According to r²SCAN+rVV10, In4SnSe4 [Pa-3] has a min ω_opt(Γ) of 35 1/cm, a maximum zone-center phonon frequency with LO-TO splitting of 224 1/cm and a dielectric factor 1/ε∞ − 1/ε0 in the Fröhlich coupling of 0.0364.
At the r²SCAN+U level, Fe8O9 [P-1] shows a min ω_opt(Γ) of 98 1/cm.